Compound; Space group; Case; Method; Zero-phonon transition energy for hole capture by the q = -1 defect [eV]; Reorganization energy for hole capture by the q = -1 defect [eV]; Average phonon energy ⟨ħω⟩ for hole trapping at a defect of charge -1 [meV]; Huang–Rhys factor S (lower bound, hole capture, q = -1); Classical barrier for nonradiative hole capture in charge state -1 [eV]; Emission peak energy for radiative hole capture in charge state -1 [eV]
AgAl3As2Se2; P-4m2, no. 115; V_Se; r2SCAN with HSE06 band edges; 1.17; 0.21; 30; 7.2; 1.08; 0.96